Computed values

We ran r2SCAN meta-GGA on MnPd15Sb4 (space group P4/mmm) and found that its sizes of spin moments (with spin-orbit coupling, Mn) is 4.28 μB and its net spin moment (with spin-orbit coupling) is 4.89 μB per formula unit. When PS2ScSe2 (space group P-1) is calculated with r2SCAN+rVV10, the layer thickness between outermost nuclei is 4.89 Å, the layer spacing in the crystal is 6.81 Å and the shortest contact between layers is 3.58 Å. We ran r2SCAN+rVV10 on C16H10O10Zn2 (space group P-1) and found that its theoretical least direct gap is 2.85 eV. We ran r2SCAN meta-GGA on Ge4LaPd2Sr (space group Amm2) and found that its reflectance (450 nm) is 46 %, its reflectance (550 nm) is 45 %, its reflectance (633 nm) is 49 % and its reflectance (650 nm) is 49 %. When CGeMn3 (space group I4/mcm) is calculated with r2SCAN meta-GGA, the interband ε2 (3 eV) is 14 and the interband ε2 (5 eV) is 11. We ran r2SCAN meta-GGA on YBiV2O8 (space group I-4m2) and found that its electron density of states mass is 1.6 m_e, its effective density of conduction states at 300 K is 5.3e+19 per cm³, its distance to the next conduction band is 0.52 eV, its hole mass is 1.4 m_e, its hole density of states mass is 2.3 m_e and its effective density of valence states at 300 K is 8.8e+19 per cm³. When Ba4AlSn3 (space group Pmm2) is calculated with r2SCAN meta-GGA, the states at the Fermi level per eV per atom of its element (Ba 5d) is 0.41, the states at the Fermi level per eV per atom of its element (Al 3p) is 0.85, the states at the Fermi level per eV per atom of its element (Sn 5s) is 0.011 and the states at the Fermi level per eV per atom of its element (Sn 5p) is 0.14. We ran r2SCAN meta-GGA on Mg4Cu2Ga3 (space group C2/m) and found that its elastic constant (C46) is -18.8 GPa. When electrons in pseudowollastonite-type SrGeO3 (space group C2/c) is calculated with r2SCAN + spin-orbit coupling, the Seebeck coefficient at 600 K (doping 1e+18 per cm³) is -481 μV/K, the Seebeck coefficient at 600 K (doping 1e+19 per cm³) is -286 μV/K and the Seebeck coefficient at 600 K (doping 1e+20 per cm³) is -116 μV/K. When AuF6Ir (space group P-1) is calculated with r2SCAN+rVV10, the net magnetic moment is 0.25 μB per atom. We ran r2SCAN meta-GGA on BaO6SiTe (space group P312) and found that its vibrational free energy (50 K) is 79 meV/atom, its vibrational free energy (100 K) is 77 meV/atom, its vibrational free energy (200 K) is 69 meV/atom, its vibrational free energy (298 K) is 55 meV/atom, its vibrational free energy (600 K) is -23 meV/atom and its vibrational free energy (1000 K) is -180 meV/atom. We ran OFR2 on NiRu2W (space group I4/mmm) and found that its theoretical band gap is 0.00 eV.